{"compound": "zinc hydroxide phosphate", "space_group": "P-1", "method": "r2SCAN", "average total dielectric constant (electronic + ionic)": 7.9, "average polar optical phonon (POP) energy [meV]": 58, "average phonon energy ⟨ħω⟩ [meV]": 72}
{"compound": "NSbSr2Zn", "space_group": "P21/m", "method": "r2SCAN", "average total dielectric constant (electronic + ionic)": 16.6, "average polar optical phonon (POP) energy [meV]": 33, "average phonon energy ⟨ħω⟩ [meV]": 22}